Within r2SCAN, from the optical spectrum, PdGa (Pm-3m) is found to have a Drude plasma frequency of 7.51 eV.
CdZr₃C (Cmcm) was studied in r2SCAN+rVV10, from the optical spectrum, where its Drude plasma frequency equals 3.12 eV.
Au₉Sr₂ (Pmmm) (wavelength: 633, thickness: 10) was studied in PBEsol, from the optical spectrum, where its Drude plasma frequency equals 4.90 eV.
La₄GeBr₅ (C2/m) (wavelength: 633, thickness: 10) was studied in r2SCAN+rVV10, from the optical spectrum, where its Drude plasma frequency equals 2.13 eV.
SrHg (Pm-3m) was studied in r2SCAN, from the optical spectrum, where its Drude plasma frequency equals 5.43 eV.
Ga₂MgY₂ (P4/mbm) (wavelength: 633, thickness: 10) was studied in PBE, from the optical spectrum, where its Drude plasma frequency equals 3.10 eV.
Within r2SCAN, from the optical spectrum, SrPtIn2 (Cmcm) is found to have a Drude plasma frequency of 4.29 eV.
Within r2SCAN, from the optical spectrum, Ir₂B (P6₃/mmc) is found to have a Drude plasma frequency of 7.61 eV.